Calculated properties

SnSb (Pmma), 3 + 3 superlattice; HSE06 (remark: doubtful); DOS near EF (about ±0.4 eV): 0.398 states/eV per atom
BaPdN (P42/mmc), point defect O_N, 1 out of 8; vdW-DF-cx; DOS near EF (about ±0.4 eV): 0.476 states/eV per atom